Simulation summary

Within r2SCAN meta-GGA, Fe1 Rh1 Si2 (P4/mmm) is found to have a volume of the conventional unit cell of 47.13 Å³, a number of formula units Z of 1 and a volume per atom of 11.78 Å³.
Within DFT (PBEsol), Fe1 Pd1 (Pm-3m) (remark: not the ground state) is found to have a volume of the conventional unit cell (Z = 1) of 26.97 Å³.
scheelite-type SrMoO4 was studied in r2SCAN-L, where its volume of the conventional unit cell (Z = 4) equals 352.2 Å³.
Within DFT-LDA, V5RhGa2 (P-4m2) is found to have a volume of the conventional unit cell of 102.6 Å³ and a number of atoms in the cell of 8.
Within AM05, Bi1 Hf1 Pd1 (P-62m) is found to have a volume of the conventional unit cell (Z = 3) of 185.4 Å³.
Within GFN1-xTB (tight binding), As3 Ga3 In1 Sb1 (Pmm2) is found to have a volume of the conventional unit cell of 202.3 Å³ and a number of formula units Z of 1.
Within r2SCAN meta-GGA, Pu5 Si3 (I4/mcm) is found to have a volume of the conventional unit cell of 746.6 Å³ and a number of atoms in the cell of 32.
Within r2SCAN meta-GGA, Cs3 O4 Ru1 (I4/mmm) is found to have a volume of the conventional unit cell of 366.0 Å³, a number of atoms in the cell of 16 and a volume per atom of 22.87 Å³.
Within DFT-LDA, O5 W1 Zr1 (I4mm) is found to have a volume of the conventional unit cell of 269.4 Å³, a number of atoms in the cell of 14 and a volume per atom of 19.24 Å³.
Within r2SCAN0, gamma′-Ni3Al (Pm-3m) is found to have a volume of the conventional unit cell (Z = 1) of 43.68 Å³.
Al4 As1 Sb3 (P-43m) was studied in DFT-LDA, where its volume of the conventional unit cell equals 214.3 Å³ and its number of formula units Z equals 1.
Co1 F6 K2 Ni1 (P4/mmm) was studied in DFT (PBE), where its volume of the conventional unit cell equals 136.5 Å³ and its number of formula units Z equals 1.
Al4 Rh3 Ru1 (P4/mmm) was studied in revTPSS, where its volume of the conventional unit cell (Z = 1) equals 105.6 Å³.
Within r2SCAN meta-GGA, Ge1 Mn1 Tm1 (P4/nmm) is found to have a volume of the conventional unit cell of 114.8 Å³ and a number of atoms in the cell of 6.
C1 O1 Ti2 (P-3m1) was studied in SCAN, where its volume of the conventional unit cell equals 119.8 Å³ and its number of formula units Z equals 3.
Cr1 Ga1 O3 (R-3) was studied in r2SCAN+U, where its volume of the conventional unit cell (hexagonal axes) equals 291.3 Å³, its number of atoms in the cell equals 30 and its volume per atom equals 9.710 Å³.
Within r2SCAN meta-GGA, As1 Ni3 Ti2 Zr1 (Pmmn) is found to have a volume of the conventional unit cell of 592.6 Å³, a number of atoms in the cell of 42 and a volume per atom of 14.11 Å³.
Within r2SCAN+rVV10, ZrCl4 (Pca21) is found to have a volume of the conventional unit cell of 542.4 Å³, a number of atoms in the cell of 20 and a volume per atom of 27.12 Å³.
Within r2SCAN+D4, Br4 Se1 (I4/mmm) is found to have a volume of the conventional unit cell (Z = 2) of 294.5 Å³ and a volume per atom of 29.45 Å³.
Within MACE-MPA-0+D3(BJ) (machine-learned potential), As2 S3 Y4 (P-6m2) is found to have a volume of the conventional unit cell of 224.8 Å³ and a number of formula units Z of 1.
Ti3ZnAl (Cmcm) was studied in DFT (PBEsol), where its volume of the conventional unit cell (20 atoms) equals 312.0 Å³.
Within DFT (PBEsol), CsAgSe (P4/nmm) is found to have a volume of the conventional unit cell of 175.7 Å³, a number of formula units Z of 2 and a volume per atom of 29.28 Å³.
Au2 Cd1 S3 Si1 Te1 (Cm) was studied in HSE06 hybrid DFT, where its volume of the conventional unit cell (16 atoms) equals 389.5 Å³.
Within r2SCAN meta-GGA, Nd1 Ni1 Sb1 (F-43m) is found to have a volume of the conventional unit cell of 273.0 Å³ and a number of formula units Z of 4.
Within MACE-MPA-0 (machine-learned potential), ordered Ge0.5Sn0.5O2 (P2_1/m) (remark: doubtful) is found to have a volume of the conventional unit cell (12 atoms) of 151.2 Å³.
Sb2AlGaN4 (Pm) was studied in DFT (PBE), where its volume of the conventional unit cell equals 240.5 Å³ and its number of atoms in the cell equals 16.
Within r2SCAN meta-GGA, Ag1 Al4 Cu1 (P3m1) is found to have a volume of the conventional unit cell (Z = 1) of 92.23 Å³ and a volume per atom of 15.37 Å³.
Within r2SCAN+rVV10, Ge3 Hf2 (Pmmn) is found to have a volume of the conventional unit cell of 177.8 Å³, a number of atoms in the cell of 10 and a volume per atom of 17.78 Å³.
Within r2SCAN meta-GGA, wurtzite ZnS (P63mc) is found to have a volume of the conventional unit cell (Z = 2) of 78.48 Å³.
Within r2SCAN+rVV10, S4 Sb1 Tl3 (I-43m) is found to have a volume of the conventional unit cell (Z = 2) of 450.7 Å³.
Al3 Ni1 W2 (R-3m) was studied in DFT (PBEsol), where its volume of the conventional unit cell (hexagonal axes) equals 243.4 Å³ and its number of atoms in the cell equals 18.
Within r2SCAN+rVV10, Hf1 Na2 Pa1 Te4 (P2/m) is found to have a volume of the conventional unit cell of 233.6 Å³, a number of formula units Z of 1 and a volume per atom of 29.20 Å³.